First-principles data

Within PET-OMAD-S (machine-learned potential), GaAlO3 (R3c) is found to have a single-crystal elastic constant C44 of 108.7 GPa, a ν_VRH of 0.271, an isotropic aggregate V_P of 8.547 km s⁻¹, a polycrystalline shear wave velocity of 4.788 km s⁻¹ and a Debye temperature derived from elastic moduli of 759.5 K. Within MACE-MPA-0 (machine-learned potential), rhombohedral Cu4ZrMg3 (R-3m, no. 166) is found to have a single-crystal elastic constant C44 of 26.49 GPa, a ν_VRH of 0.308, an isotropic aggregate V_P of 4.687 km s⁻¹, a polycrystalline shear wave velocity of 2.469 km s⁻¹ and a Debye temperature derived from elastic moduli of 325.4 K. Na3Zn (Fm-3m) was studied in r²SCAN, where its single-crystal elastic constant C44 equals 9.64 GPa and its ν_VRH equals 0.360. Within PET-MAD-S 1.6 (machine-learned potential), tetragonal Ga2PdRu (P4/mmm, no. 123) is found to have a single-crystal elastic constant C44 of 88.68 GPa, a ν_VRH of 0.300, an isotropic aggregate V_P of 5.350 km s⁻¹, a polycrystalline shear wave velocity of 2.857 km s⁻¹ and a Debye temperature derived from elastic moduli of 396.3 K. AuAg2Sn (I-4m2) was studied in PET-OMat-S (machine-learned potential), where its single-crystal elastic constant C44 equals 21.67 GPa, its ν_VRH equals 0.411, its isotropic aggregate V_P equals 2.929 km s⁻¹, its polycrystalline shear wave velocity equals 1.136 km s⁻¹ and its Debye temperature derived from elastic moduli equals 142.4 K. trigonal AlWC2 (P3m1, no. 156) was studied in PET-OMat-S (machine-learned potential), where its single-crystal elastic constant C44 equals 56.21 GPa, its ν_VRH equals 0.361, its isotropic aggregate V_P equals 5.734 km s⁻¹, its polycrystalline shear wave velocity equals 2.673 km s⁻¹ and its Debye temperature derived from elastic moduli equals 383.1 K. trigonal AgCo4Ir (P3m1, no. 156) was studied in MACE-MPA-0 (machine-learned potential), where its single-crystal elastic constant C44 equals 47.32 GPa, its ν_VRH equals 0.332, its isotropic aggregate V_P equals 5.046 km s⁻¹, its polycrystalline shear wave velocity equals 2.531 km s⁻¹ and its Debye temperature derived from elastic moduli equals 360.7 K. Within SevenNet-l3i5 (machine-learned potential), trigonal Ga5InAsSb5 (P3m1, no. 156) is found to have a single-crystal elastic constant C44 of 15.83 GPa, a ν_VRH of 0.247, an empirically predicted hardness H_V of 2.675 GPa, an isotropic aggregate V_P of 3.130 km s⁻¹, a polycrystalline shear wave velocity of 1.815 km s⁻¹ and a Debye temperature derived from elastic moduli of 194.0 K. Within GFN1-xTB (tight binding), rhombohedral Ga2PAs (R-3m, no. 166) is found to have a single-crystal elastic constant C44 of 29.29 GPa, a ν_VRH of 0.274, an empirically predicted hardness H_V of 4.297 GPa, an isotropic aggregate V_P of 4.679 km s⁻¹, a polycrystalline shear wave velocity of 2.611 km s⁻¹ and a Debye temperature derived from elastic moduli of 298.4 K. Within PET-OMat-S (machine-learned potential), tetragonal LiKSe (P4/nmm, no. 129) is found to have a single-crystal elastic constant C44 of 13.66 GPa, a ν_VRH of 0.236, an isotropic aggregate V_P of 3.964 km s⁻¹, a polycrystalline shear wave velocity of 2.331 km s⁻¹ and a Debye temperature derived from elastic moduli of 263.3 K. Within PET-MAD-S 1.6 (machine-learned potential), Y3ZnCu2 (P4/mmm) is found to have a single-crystal elastic constant C44 of 33.28 GPa, a ν_VRH of 0.286, an isotropic aggregate V_P of 4.326 km s⁻¹, a polycrystalline shear wave velocity of 2.369 km s⁻¹ and a Debye temperature derived from elastic moduli of 283.3 K. Within PET-OMat-S (machine-learned potential), ZrTa2Fe3 (P4/mmm) is found to have a single-crystal elastic constant C44 of 51.40 GPa, a ν_VRH of 0.353, an isotropic aggregate V_P of 4.802 km s⁻¹, a polycrystalline shear wave velocity of 2.291 km s⁻¹ and a Debye temperature derived from elastic moduli of 311.7 K. hexagonal Ag2Ba2AsP (P-6m2, no. 187) was studied in GGA-PBEsol, where its single-crystal elastic constant C44 equals 31.16 GPa, its ν_VRH equals 0.244, its isotropic aggregate V_P equals 3.986 km s⁻¹, its polycrystalline shear wave velocity equals 2.318 km s⁻¹ and its Debye temperature derived from elastic moduli equals 258.8 K. Within SevenNet-l3i5 (machine-learned potential), tetragonal TiSrSb (I4/mmm, no. 139) (remark: doubtful: it relaxed to a cell whose proportions differ from the given one's by over 8%) is found to have a single-crystal elastic constant C44 of 18.95 GPa, a ν_VRH of 0.287, an isotropic aggregate V_P of 3.724 km s⁻¹, a polycrystalline shear wave velocity of 2.035 km s⁻¹ and a Debye temperature derived from elastic moduli of 216.4 K. Within MACE-MPA-0+D3(BJ) (machine-learned potential), Al6As5Sb (P3m1) is found to have a single-crystal elastic constant C44 of 29.15 GPa, a ν_VRH of 0.327, an empirically predicted hardness H_V of 4.977 GPa, an isotropic aggregate V_P of 5.759 km s⁻¹, a polycrystalline shear wave velocity of 2.921 km s⁻¹ and a Debye temperature derived from elastic moduli of 339.9 K. Hf2CO (P4/mmm) was studied in MACE-MPA-0 (machine-learned potential), where its single-crystal elastic constant C44 equals 89.59 GPa, its ν_VRH equals 0.284, its isotropic aggregate V_P equals 5.637 km s⁻¹, its polycrystalline shear wave velocity equals 3.094 km s⁻¹ and its Debye temperature derived from elastic moduli equals 449.0 K. Within PET-OMat-S (machine-learned potential), tetragonal AuLaN (P4/nmm, no. 129) is found to have a single-crystal elastic constant C44 of 37.49 GPa, a ν_VRH of 0.312, an isotropic aggregate V_P of 3.964 km s⁻¹, a polycrystalline shear wave velocity of 2.070 km s⁻¹ and a Debye temperature derived from elastic moduli of 260.2 K. tetragonal InAgCa2Te4 (I-42m, no. 121) was studied in PET-MAD-S 1.6+D3(BJ) (machine-learned potential), where its single-crystal elastic constant C44 equals 6.02 GPa and its ν_VRH equals 0.431. In3Al3N2As4 (P3m1) was studied in MACE-MPA-0 (machine-learned potential), where its single-crystal elastic constant C44 equals 25.55 GPa, its ν_VRH equals 0.335, its empirically predicted hardness H_V equals 4.250 GPa, its isotropic aggregate V_P equals 4.862 km s⁻¹, its polycrystalline shear wave velocity equals 2.423 km s⁻¹ and its Debye temperature derived from elastic moduli equals 290.0 K. tetragonal Ag2NaCl3 (I4/mmm, no. 139) was studied in PET-OMat-S (machine-learned potential), where its single-crystal elastic constant C44 equals 9.70 GPa, its ν_VRH equals 0.366, its isotropic aggregate V_P equals 3.367 km s⁻¹, its polycrystalline shear wave velocity equals 1.549 km s⁻¹ and its Debye temperature derived from elastic moduli equals 184.6 K. Experiment gives AlTa2C (211 MAX phase, P63/mmc) a Poisson's ratio of 0.2, a longitudinal speed of sound of 5350 m/s, a transverse speed of sound of 3250 m/s and a Debye temperature of 326 K (calorimetric). Within PET-MAD-S 1.6 (machine-learned potential), rhombohedral AlTa2C (R-3m, no. 166) is found to have a single-crystal elastic constant C44 of 104.0 GPa, a ν_VRH of 0.234, an isotropic aggregate V_P of 5.030 km s⁻¹, a polycrystalline shear wave velocity of 2.963 km s⁻¹ and a Debye temperature derived from elastic moduli of 402.5 K. Within PET-OMat-S (machine-learned potential), rhombohedral Co9NbHf2 (R-3m, no. 166) is found to have a single-crystal elastic constant C44 of 76.02 GPa, a ν_VRH of 0.300, an isotropic aggregate V_P of 5.123 km s⁻¹, a polycrystalline shear wave velocity of 2.739 km s⁻¹ and a Debye temperature derived from elastic moduli of 390.0 K. tetragonal In2MgGeN4 (I-42m, no. 121) was studied in PET-MAD-S 1.6+D3(BJ) (machine-learned potential), where its single-crystal elastic constant C44 equals 112.2 GPa, its ν_VRH equals 0.290, its isotropic aggregate V_P equals 6.448 km s⁻¹, its polycrystalline shear wave velocity equals 3.505 km s⁻¹ and its Debye temperature derived from elastic moduli equals 488.8 K. Mn3ZnSeTe3 (P3m1) was studied in PET-OMat-S (machine-learned potential), where its single-crystal elastic constant C44 equals 10.97 GPa, its ν_VRH equals 0.351, its isotropic aggregate V_P equals 3.419 km s⁻¹, its polycrystalline shear wave velocity equals 1.639 km s⁻¹ and its Debye temperature derived from elastic moduli equals 176.8 K.